Computed values

Formula & Space group & experiment & Theory & S_vib(50 K) [J/(mol K)] & S_vib(100 K) [J/(mol K)] & S_vib(200 K) [J/(mol K)] & S_vib(298 K) [J/(mol K)] & S_vib(600 K) [J/(mol K)] & S_vib(1000 K) [J/(mol K)] \\
\hline
PtGeS4 & C2/m & - & r²SCAN+rVV10 & 10.2 & 37.2 & 99.0 & 148.8 & 246.0 & 321.0 \\
B1 SrSe & - & - & r²SCAN+rVV10 & 9.8 & 31.0 & 61.2 & 80.2 & 114.6 & 140.0 \\
In2GeTe & I-42d, tetragonal & - & r²SCAN+rVV10 & 34.0 & 76.4 & 135.2 & 172.8 & 241.2 & 292.0 \\
GaSe & C2/m & GaSe (phase not stated): standard entropy = 16.8 cal/(mol K) (298 K) & r²SCAN+rVV10 & 9.2 & 25.8 & 52.6 & 70.8 & 104.6 & 129.8 \\
Bi2Ba2O2S3 & C2/m, monoclinic & - & r²SCAN+rVV10 & 47.7 & 123.3 & 239.4 & 318.6 & 468.0 & 580.5 \\
Cu13Ge3WS16 & P-43n & - & r2SCAN & 112 & 333 & 723 & 1006 & 1551 & 1964 \\
TlRbO2 & R-3m, rhombohedral & - & r2SCAN & 16.0 & 44.4 & 91.2 & 125.2 & 190.8 & 240.8 \\
Li4Be3(AsO4)3Cl & P-43n & - & r2SCAN & 18 & 74 & 214 & 345 & 660 & 929 \\
ScIn2CrO6 & R3 & - & r²SCAN+U & 8 & 37 & 112 & 180 & 331 & 453 \\
TiHfO4 & P-1, triclinic & - & r2SCAN & 6.0 & 23.4 & 66.6 & 105.6 & 193.8 & 266.4 \\
C6H10EuN3O11P2 & C2/c, monoclinic & - & r²SCAN+rVV10 & 43 & 129 & 280 & 412 & 736 & 1056 \\
Ru3Zr2Sb2 & R3m, rhombohedral & - & r2SCAN & 14.0 & 64.4 & 156.8 & 220.5 & 338.8 & 427.0 \\
Sr3GeTe4 & Pmn2_1, orthorhombic & - & r²SCAN+rVV10 & 72.0 & 170.4 & 296.0 & 372.8 & 511.2 & 612.8 \\
antifluorite Na2O & - & standard entropy = 72.8 J/(mol K) (298 K) & r2SCAN & 3.0 & 16.2 & 48.0 & 72.9 & 121.8 & 159.3 \\
AlBaGe & P-6m2, hexagonal & - & r2SCAN & 20.7 & 50.7 & 92.4 & 120.0 & 170.7 & 208.5 \\
BaLa2TeO8 & P-1, triclinic & - & r2SCAN & 35 & 96 & 206 & 294 & 479 & 625 \\